DFT results

hexagonal Sr₂LaSi₆ (No. 191) / DFT (PBEsol) / cell volume V (Z = 1): 195.0 Å³